First-principles data

Pd6SnSb (P4/mmm), interstitial He
functional: r2SCAN
binding energy of one added He atom: -3.53 eV
volume that one added He atom takes up: 17.1 Å³
change of the cell's net moment with one He atom added: 0.00 μB